We ran HISS on Cu2In (space group Fd-3m) and found that its lowest Γ-point phonon frequency excluding acoustic modes (imaginary reported as negative) is 68.56 cm-1.

We ran r²SCAN on manganese(III) fluoride (MnF₃) (space group R3̄c) and found that its largest atomic magnetic moment is 3.36 μB, its magnetic polarization J is 0.86 T, its unsigned degree of spin polarisation at EF is 100 % and its FM stabilisation energy against the most favourable competing order is 22.9 meV per magnetic atom. When MnF3 (monoclinic, C2/c) is measured, the ordered moment is 4 μB (for Mn, 4.2 K).